Calculated properties

crystal & space group & theory & remark & total spin moment per formula unit [μB] \\
\hline
Ti5IrGa2 & I4/mmm & r2SCAN meta-GGA & - & 0.00 \\
marcasite-type OsAs2 & - & r2SCANh & - & 0.00 \\
Ni3GeS & Pmc21, no. 26 & r2SCAN meta-GGA & - & 0.00 \\
manganese(II) iodide (MnI2) & C2/m, no. 12 & MS1 & - & 0.00 \\
Ba2La2NiAs4 & Ibam & r2SCAN meta-GGA & - & 0.00 \\
Cu2Mg & Fd-3m, no. 227 & DFT (PBE) & - & 0.00 \\
Mo30CsSb12P24 & Pmm2, no. 25 & r2SCAN+rVV10 & - & 0.00 \\
Pt2GaO6 & P42/mnm & DFT (PBEsol) & - & 0.00 \\
Ga2ZnCo & P21/c, no. 14 & DFT (PBE) & - & 0.00 \\
Zn2CoTi & P21/m, no. 11 & r2SCAN meta-GGA & - & 0.00 \\
Nb3C3Sb & Pmmm, no. 47 & r2SCAN meta-GGA & the magnetic order is undecided & 0.2 \\
Sr4Pt5Cd & C2/m & DFT (PBEsol) & - & 0.00 \\
ZnSi2PN5 & P21 & r2SCAN meta-GGA & - & 0.00 \\
CdCl2-type cobalt chloride & - & r2SCAN+rVV10 & - & 0.00 \\
Ir2RuCr & P4/mmm, no. 123 & DFT (PBEsol) & - & 0.82 \\
CuPtCo & P4mm, no. 99 & r2SCAN+rVV10 & another spin order may be lower & 2.10 \\